HfTiV4 [F-43m] by r2SCAN -> E_above_hull 82 meV atom⁻¹, E_coh per atom 4.88 eV/atom, band-structure Sommerfeld coefficient γ_band 18.60 mJ/(mol K²), ρ_calc 7.42 g/cm³, ΔH_f (incl. SOC) 0.071 eV/atom
MoCoIr2 [Amm2] by r2SCAN -> E_above_hull 43 meV atom⁻¹, E_coh per atom 6.38 eV/atom, electronic density of states at the Fermi level N(E_F) 0.58 per eV per atom, band-structure Sommerfeld coefficient γ_band 5.44 mJ/(mol K²), ρ_calc 16.37 g/cm³, ΔH_f (incl. SOC) -0.229 eV/atom